Simulation summary

- cinnabar (mercury(II) sulfide) (P3221): r²SCAN + SOC undoped Seebeck coefficient at 900 K in the density-of-states scattering model -921 μV K⁻¹
- SrZn2As2 (P-3m1): r²SCAN + SOC (remark: The undoped crystal's own electrons and holes change the coefficient by 10 μV/K or more up to 10¹⁹ per cm³ at 900 K, and the second set's often at heavier doping and lower temperature too. Those values hang on the gap, and on giving electrons and holes the same relaxation time. r2SCAN usually makes a gap too narrow. HSE06 gives these bands a gap of 1.05 eV) undoped Seebeck coefficient at 600 K in the density-of-states scattering model -266 μV K⁻¹, undoped Seebeck coefficient at 900 K in the density-of-states scattering model -255 μV K⁻¹
- ZrCoP (Pnma): r²SCAN + SOC (remark: The undoped crystal's own electrons and holes change the coefficient by 10 μV/K or more up to 10²¹ per cm³ at 300 K, up to 10²¹ at 600 K and up to 10²¹ at 900 K, and the second set's often at heavier doping and lower temperature too. Those values, of which some even have their sign reversed, hang on the overlap, and on giving electrons and holes the same relaxation time. r2SCAN can close a real gap. HSE06 gives these bands no gap) undoped Seebeck coefficient at room temperature in the density-of-states scattering model -37 μV K⁻¹, undoped Seebeck coefficient at 600 K in the density-of-states scattering model -44 μV K⁻¹, undoped Seebeck coefficient at 900 K in the density-of-states scattering model -35 μV K⁻¹
- Ag2CuAsO4 (P1): HSE06 + SOC undoped Seebeck coefficient at 600 K in the density-of-states scattering model -924 μV K⁻¹, undoped Seebeck coefficient at 900 K in the density-of-states scattering model -629 μV K⁻¹
- InTe (indium(II) telluride) (R3m): HSE06 + SOC undoped Seebeck coefficient at 600 K in the density-of-states scattering model 292 μV K⁻¹, undoped Seebeck coefficient at 900 K in the density-of-states scattering model 210 μV K⁻¹
- AgPt2S4 (P2/m): r²SCAN + SOC (remark: The undoped crystal's own electrons and holes change the coefficient by 10 μV/K or more up to 10¹⁸ per cm³ at 600 K and up to 10¹⁹ at 900 K, and the second set's often at heavier doping and lower temperature too. Those values, of which some even have their sign reversed, hang on the gap, and on giving electrons and holes the same relaxation time. r2SCAN usually makes a gap too narrow. HSE06 gives these bands a gap of 1.12 eV) undoped Seebeck coefficient at room temperature in the density-of-states scattering model -578 μV K⁻¹, undoped Seebeck coefficient at 600 K in the density-of-states scattering model -267 μV K⁻¹, undoped Seebeck coefficient at 900 K in the density-of-states scattering model -182 μV K⁻¹
- Cd2TeSe (P3m1): r²SCAN + SOC (remark: The undoped crystal's own electrons and holes change the coefficient by 10 μV/K or more up to 10¹⁸ per cm³ at 600 K and up to 10¹⁹ at 900 K, and the second set's often at heavier doping and lower temperature too. Those values, of which some even have their sign reversed, hang on the gap, and on giving electrons and holes the same relaxation time. r2SCAN usually makes a gap too narrow. HSE06 gives these bands a gap of 0.78 eV) undoped Seebeck coefficient at room temperature in the density-of-states scattering model -735 μV K⁻¹, undoped Seebeck coefficient at 600 K in the density-of-states scattering model -384 μV K⁻¹, undoped Seebeck coefficient at 900 K in the density-of-states scattering model -264 μV K⁻¹
- Y2SnSe4 (C2/m): HSE06 + SOC undoped Seebeck coefficient at 600 K in the density-of-states scattering model 574 μV K⁻¹, undoped Seebeck coefficient at 900 K in the density-of-states scattering model 369 μV K⁻¹
- YAuGe (P63mc): HSE06 + SOC undoped Seebeck coefficient at room temperature in the density-of-states scattering model 113 μV K⁻¹, undoped Seebeck coefficient at 600 K in the density-of-states scattering model 67 μV K⁻¹, undoped Seebeck coefficient at 900 K in the density-of-states scattering model 46 μV K⁻¹
- SiAsSe3 (R-3): r²SCAN + SOC undoped Seebeck coefficient at 900 K in the density-of-states scattering model 503 μV K⁻¹
- half-Heusler ScPtSb (F-43m): r²SCAN + SOC (remark: The undoped crystal's own electrons and holes change the coefficient by 10 μV/K or more up to 10¹⁸ per cm³ at 600 K and up to 10¹⁹ at 900 K, and the second set's often at heavier doping and lower temperature too. Those values hang on the gap, and on giving electrons and holes the same relaxation time. HSE06 gives these bands a gap of 0.79 eV) undoped Seebeck coefficient at room temperature in the density-of-states scattering model 976 μV K⁻¹, undoped Seebeck coefficient at 600 K in the density-of-states scattering model 502 μV K⁻¹, undoped Seebeck coefficient at 900 K in the density-of-states scattering model 342 μV K⁻¹
- Ga4GeSb2Se (I-42m): r²SCAN + SOC (remark: The undoped crystal's own electrons and holes change the coefficient by 10 μV/K or more up to 10¹⁹ per cm³ at 600 K and up to 10¹⁹ at 900 K, and the second set's often at heavier doping and lower temperature too. Those values, of which some even have their sign reversed, hang on the gap, and on giving electrons and holes the same relaxation time. r2SCAN usually makes a gap too narrow. HSE06 gives these bands a gap of 0.58 eV) undoped Seebeck coefficient at room temperature in the density-of-states scattering model -348 μV K⁻¹, undoped Seebeck coefficient at 600 K in the density-of-states scattering model -182 μV K⁻¹, undoped Seebeck coefficient at 900 K in the density-of-states scattering model -141 μV K⁻¹
- Bi3AsS6 (P21/m): r²SCAN + SOC (remark: The undoped crystal's own electrons and holes change the coefficient by 10 μV/K or more up to 10¹⁸ per cm³ at 600 K and up to 10²⁰ at 900 K, and the second set's often at heavier doping and lower temperature too. Those values, of which some even have their sign reversed, hang on the gap, and on giving electrons and holes the same relaxation time. r2SCAN usually makes a gap too narrow. HSE06 gives these bands a gap of 0.95 eV) undoped Seebeck coefficient at 600 K in the density-of-states scattering model -515 μV K⁻¹, undoped Seebeck coefficient at 900 K in the density-of-states scattering model -353 μV K⁻¹
- Bi3SeS3 (P21/m): HSE06 + SOC undoped Seebeck coefficient at room temperature in the density-of-states scattering model -2 μV K⁻¹, undoped Seebeck coefficient at 600 K in the density-of-states scattering model 3 μV K⁻¹, undoped Seebeck coefficient at 900 K in the density-of-states scattering model 9 μV K⁻¹
- CdO (cadmium monoxide) (R3m): r²SCAN + SOC (remark: The undoped crystal's own electrons and holes change the coefficient by 10 μV/K or more up to 10¹⁹ per cm³ at 300 K, up to 10²⁰ at 600 K and up to 10²⁰ at 900 K, and the second set's often at heavier doping and lower temperature too. Those values, of which some even have their sign reversed, hang on the gap, and on giving electrons and holes the same relaxation time. r2SCAN usually makes a gap too narrow. HSE06 gives these bands a gap of 1.05 eV) undoped Seebeck coefficient at 900 K in the density-of-states scattering model -46 μV K⁻¹
- BaSc2S4 (Pnma): r²SCAN + SOC undoped Seebeck coefficient at 900 K in the density-of-states scattering model -662 μV K⁻¹
- TaRhSi (Pnma): r²SCAN + SOC (remark: The undoped crystal's own electrons and holes change the coefficient by 10 μV/K or more up to 10²¹ per cm³ at 300 K, up to 10²¹ at 600 K and up to 10²¹ at 900 K, and the second set's often at heavier doping and lower temperature too. Those values hang on the overlap, and on giving electrons and holes the same relaxation time. HSE06 gives these bands no gap) undoped Seebeck coefficient at room temperature in the density-of-states scattering model -11 μV K⁻¹, undoped Seebeck coefficient at 600 K in the density-of-states scattering model -19 μV K⁻¹, undoped Seebeck coefficient at 900 K in the density-of-states scattering model -19 μV K⁻¹
- PbSe (lead monoselenide) (Cmcm): r²SCAN + SOC (remark: The undoped crystal's own electrons and holes change the coefficient by 10 μV/K or more up to 10¹⁹ per cm³ at 900 K, and the second set's often at heavier doping and lower temperature too. Those values hang on the gap, and on giving electrons and holes the same relaxation time. r2SCAN usually makes a gap too narrow. HSE06 gives these bands a gap of 0.88 eV) undoped Seebeck coefficient at 600 K in the density-of-states scattering model -99 μV K⁻¹, undoped Seebeck coefficient at 900 K in the density-of-states scattering model -68 μV K⁻¹
- InSnTe (R-3m): HSE06 + SOC undoped Seebeck coefficient at room temperature in the density-of-states scattering model -330 μV K⁻¹, undoped Seebeck coefficient at 600 K in the density-of-states scattering model -185 μV K⁻¹, undoped Seebeck coefficient at 900 K in the density-of-states scattering model -136 μV K⁻¹
- BiCuSCl2 (Cmcm): r²SCAN + SOC (remark: The undoped crystal's own electrons and holes change the coefficient by 10 μV/K or more up to 10¹⁹ per cm³ at 600 K and up to 10²⁰ at 900 K, and the second set's often at heavier doping and lower temperature too. Those values, of which some even have their sign reversed, hang on the gap, and on giving electrons and holes the same relaxation time. r2SCAN usually makes a gap too narrow. HSE06 gives these bands a gap of 1.26 eV) undoped Seebeck coefficient at room temperature in the density-of-states scattering model -684 μV K⁻¹, undoped Seebeck coefficient at 600 K in the density-of-states scattering model -379 μV K⁻¹, undoped Seebeck coefficient at 900 K in the density-of-states scattering model -266 μV K⁻¹
- CdZnTe2 (Cm): HSE06 + SOC undoped Seebeck coefficient at 900 K in the density-of-states scattering model -884 μV K⁻¹
- HgCd2O3 (R-3m): r²SCAN + SOC (remark: The undoped crystal's own electrons and holes change the coefficient by 10 μV/K or more up to 10¹⁹ per cm³ at 600 K and up to 10²⁰ at 900 K, and the second set's often at heavier doping and lower temperature too. Those values, of which some even have their sign reversed, hang on the gap, and on giving electrons and holes the same relaxation time. r2SCAN usually makes a gap too narrow. HSE06 gives these bands a gap of 1.35 eV) undoped Seebeck coefficient at room temperature in the density-of-states scattering model -709 μV K⁻¹, undoped Seebeck coefficient at 600 K in the density-of-states scattering model -330 μV K⁻¹, undoped Seebeck coefficient at 900 K in the density-of-states scattering model -213 μV K⁻¹
- A15 Ta3Sb: r²SCAN + SOC (remark: The undoped crystal's own electrons and holes change the coefficient by 10 μV/K or more up to 10²¹ per cm³ at 300 K, up to 10²¹ at 600 K and up to 10²¹ at 900 K, and the second set's often at heavier doping and lower temperature too. Those values hang on the overlap, and on giving electrons and holes the same relaxation time. HSE06 gives these bands no gap) undoped Seebeck coefficient at room temperature in the density-of-states scattering model -16 μV K⁻¹, undoped Seebeck coefficient at 600 K in the density-of-states scattering model -30 μV K⁻¹, undoped Seebeck coefficient at 900 K in the density-of-states scattering model -42 μV K⁻¹
- BaTaS3 (P63/mmc): r²SCAN + SOC (remark: The undoped crystal's own electrons and holes change the coefficient by 10 μV/K or more up to 10²¹ per cm³ at 300 K, up to 10²¹ at 600 K and up to 10²¹ at 900 K, and the second set's often at heavier doping and lower temperature too. Those values, of which some even have their sign reversed, hang on the overlap, and on giving electrons and holes the same relaxation time. r2SCAN can close a real gap) undoped Seebeck coefficient at room temperature in the density-of-states scattering model 27 μV K⁻¹, undoped Seebeck coefficient at 600 K in the density-of-states scattering model 57 μV K⁻¹, undoped Seebeck coefficient at 900 K in the density-of-states scattering model 75 μV K⁻¹